compound  symmetry  case  theory  remark  result
LaCuSi  P63/mmc  constrained to the LaZnSi lattice  WC  -  DOS within ~0.2 eV of EF 0.769 states/eV per atom
CoBPO4(OH)2  P3121  -  r2SCAN+U  without LO-TO splitting  highest optical phonon frequency at Γ 3716 1/cm
ordered CdS0.5Se0.5  Pm  In on the Cd site (site 1 of 6), 1 in every 12 substituted  hybrid DFT (HSE06)  -  computed largest eigenvalue gap in the neighborhood of the Fermi level 1.405 eV; computed ε(lowest unoccupied) − ε(highest occupied) 0.000 eV
rock-salt YN  -  uniaxial ε_[001] = +2%, ε⊥ = 0  PET-OMAD-S (machine-learned potential)  -  strain energy 5.348 meV per atom; uniaxial stress (tension positive) 5.774 GPa
Cs2MnP2O7  Pnma  -  r2SCAN+U shifted to the HSE06 gap  -  long-wavelength limit of the optical refractive index n∞ 1.59; ε_inf 2.52; RI at 589 nm 1.60; zero-frequency electronic birefringence Δn(0) 0.013; Δn(589 nm) 0.014; Abbe number 65
Sr2AlNbO6  I4/m  -1.2% uniaxial strain parallel to [110]  BEEF-vdW  doubtful  mean atomic volume 12.1 A^3/atom
rhombohedral double perovskite Ba2BiTaO6  -  Co on the Bi site, 1 in every 4 substituted  r2SCAN+rVV10  doubtful: the moment doesn't fit the electron count, so bands are partly filled on this k-mesh  total spin moment ms of the cell 3.407 μB; largest atomic spin magnetic moment 2.770 μB
beta-SiB3  -  -  DFT (r2SCAN)  -  temperature coefficient of the conduction band edge at 300 K (fixed lattice) -0.08 meV/K; fixed-lattice zero-point renormalisation of the conduction band edge -36 meV; conduction band edge shift at 300 K (fixed lattice) -49 meV
SmB3O6  C2/c  -  hybrid DFT (HSE06)  4f levels left out  computed minimum direct band gap 7.55 eV
Hf2OsH2  I4/mmm  -  DFT (r2SCAN)  -  C_abs/V of a small sphere in water (400–700 nm) 8.5 μm²/μm³; C_abs/V of a small sphere in water (700–1350 nm) 5.1 μm²/μm³
La3Bi2Se  Immm  -  DFT (r2SCAN)  -  shear modulus μ 32 GPa; Young's modulus (Y) 80 GPa
cubic Laves phase TmAl2  -  -  DFT (r2SCAN)  -  imaginary part of the interband dielectric function at 3 eV 15; imaginary part of the interband dielectric function at 5 eV 7.3
Mg3TiNi2  Fd-3m  -  DFT (r2SCAN)  -  TCR at 300 K 0.38 % per K; resistivity ρ at T = 77 K 3.2 μΩ-cm; 8 nm wire resistivity at 300 K along the best of three axes 51 μΩ-cm; current-weighted electron mean free path at 300 K 8.0 nm; Drude relaxation time at 300 K 23 fs; κe (Wiedemann–Franz, 300 K) 25 W/mK
Cu2AlBSe4  I-4  -  DFT (r2SCAN)  -  no 2.802; index of refraction for c-polarized light 2.786
CsK2PdO2  Pnnm  -  r2SCAN+rVV10  -  TN 1.8 K; TMF 3.7 K; Weiss constant θ 0.10 K; total magnon bandwidth W_mag 2.5 meV; largest spin-wave velocity 1.0 km s⁻¹
Be2Ge2AsP3  C2  -  HSE06 + spin-orbit coupling  -  intrinsic σ/τ at 900 K 0.00095 ×10¹⁸ per Ω m s